Ag3LiS2 [Ibam] by PET-OMat-S (machine-learned potential) -> cell volume V 530.0 Å³, number of atoms in the cell 24, volume per atom 22.09 Å³
LiNbPt2 [P4/mmm] by r²SCAN -> cell volume V 58.24 Å³, number of formula units Z 1
GdNi [Cmcm] by r²SCAN -> cell volume V (Z = 4) 162.9 Å³
AlIn2GaO6 [R3] by MACE-MPA-0 (machine-learned potential) -> cell volume V (hexagonal axes) 335.5 Å³, number of formula units Z 3
WNbSi4 [Cmme] by r²SCAN -> cell volume V 335.7 Å³, number of atoms in the cell 24
Rb2ClI [R-3m] by LDA -> cell volume V (hexagonal axes) 459.1 Å³, number of formula units Z 3
CaRhSi2 [P21/m] by GGA-PBEsol -> cell volume V 141.9 Å³, number of atoms in the cell 8, volume per atom 17.74 Å³
SrSnS2 [P21/m] by MACE-MPA-0 (machine-learned potential) -> cell volume V 216.8 Å³, number of formula units Z 2